DFT results

Cl9 Cu2 K3 Rh1 in #164 / r2SCAN meta-GGA / hull distance 26 meV per atom / cohesive energy 3.19 eV per atom / DOS(EF) 0.10 per eV per atom / Sommerfeld constant without mass enhancement 3.5 mJ/(mol K²) / density ρ 3.25 g/cm³
C1 Co1 Ru2 Y1 in #123 / r2SCAN meta-GGA / hull distance 74 meV per atom / cohesive energy 5.99 eV per atom / DOS(EF) 0.40 per eV per atom / Sommerfeld constant without mass enhancement 4.75 mJ/(mol K²) / density ρ 8.86 g/cm³
Ga1 Ni6 Sb1 in #123 / r2SCAN meta-GGA / hull distance 6 meV per atom / cohesive energy 4.36 eV per atom / DOS(EF) 0.61 per eV per atom / Sommerfeld constant without mass enhancement 11.52 mJ/(mol K²) / density ρ 9.57 g/cm³ / energy of formation including the spin-orbit interaction -0.196 eV per atom
SrYNiSe3 in C2/m / r2SCAN meta-GGA / hull distance 71 meV per atom / cohesive energy 4.74 eV per atom / DOS(EF) 0.23 per eV per atom / Sommerfeld constant without mass enhancement 3.24 mJ/(mol K²) / density ρ 5.38 g/cm³